Simulation summary

[r2SCAN] YCu2BiO2Se2 (space group Cm): volume per atom = 16.8 Å^3/atom
[r²SCAN+rVV10] monoclinic AuAsSe (space group Cm): Im ε_inter at ħω = 3 eV = 12, Im ε_inter at ħω = 5 eV = 9.9
[r²SCAN with HSE06 band edges] V3B2 contact on GaSb(100) (remark: this method failed its lab check): Schottky barrier Φ_n = 0.45 eV, Schottky barrier Φ_p = 0.08 eV
[HSEsol] (0001)-oriented trigonal tellurium surface (space group P3121), slab thickness = 11.9 Å: surface EA = 5.06 eV; vs experiment: Te (P3121): surface electron affinity = 4.6 eV
[r2SCAN] tetragonal Sc4TiGa5 (space group P4/mmm): electric field gradient (EFG) V_zz at titanium nuclei = 0.32 ×10²¹ V/m², Ti quadrupolar asymmetry parameter η_Q = 0.00, abs(C_Q) for Ti = 1.93 MHz, highest NQR transition frequency for Ti = 0.414 MHz
[r2SCAN] rhombohedral PtSc6O12 (space group R-3), evaluated at temperature T = 300 K: κ_ph = 4.4 W/m·K, lattice contribution to thermal conductivity in the isotopically pure limit = 4.4 W/m·K, κ_ph with boundary scattering for 100 nm grains = 3.3 W/m·K, thermal diffusivity α (lattice only) = 1.6 mm²/s, isochoric heat capacity per unit volume = 2.80 MJ/(m³ K), heat-capacity-weighted relative anharmonic linewidth (% of phonon frequency) = 3.0
[r2SCAN] tetragonal lithium perrhenate (space group I-4) (remark: doubtful): harmonic average of the effective mass of holes over crystal directions = 3.929 m0
[r2SCAN] WPd6Zn (space group P4/mmm): calculated E_gap with SO coupling = 0.00 eV
[r2SCAN] monoclinic KBiP4O12 (space group P21): b-axis hole mass m_h,b = 3.2 m0, hole effective mass at 10° from the normal to the ab plane = 4.2 m0, m_h* (10° from a) = 15 m0
[r2SCAN] cubic CaY12Co6 (space group Im-3): heat of formation = -0.01 eV atom⁻¹
[r2SCAN] monoclinic TlGaGeF6 (space group C2): Tl 6s orbital occupancy per atom = 1.9, occupied Tl 6s band center relative to the valence band maximum = -2.01 eV, Tl 6p orbital occupancy per atom = 0.3, occupied Tl 6p band center relative to the valence band maximum = -3.02 eV, Ga 4s orbital occupancy per atom = 0.4, occupied Ga 4s band center relative to the valence band maximum = -6.35 eV
[r²SCAN + spin-orbit coupling] Ag2ZnF8 (space group P4/mcc): energy separation of the spin-split valence bands = 0.00 meV, valence-band spin-splitting coefficient α = 0.00 eV Å, spin-splitting energy ΔE (CB) = 0.00 meV, conduction band spin splitting parameter α_c = 0.00 eV Å
[r2SCAN] orthorhombic YAlTe3 (space group Ama2): powder SHG coefficient = 14.4 pm/V, maximum SHG coefficient d for parallel pump and harmonic polarizations = 27.6 pm/V, nonlinear optical Miller delta δ_M = 0.080 pm/V
[r2SCAN] monoclinic barium bismuthate (space group C2/m): ion-clamped dielectric constant = 8.43, phonon contribution to the static permittivity = 26.2, refractive index n = 2.90, optical birefringence = 0.123, sub-bandgap reflectance = 0.238, electronic polarizability = 14.1 Å³ per formula unit; vs experiment: electronic permittivity = 5.7
[r2SCAN] Li2SnS3 (space group C2/c): static k value = 21.1
[r2SCAN] hexagonal Ca5P3 (space group P63/mcm): N(E_F) = 0.053 per eV per atom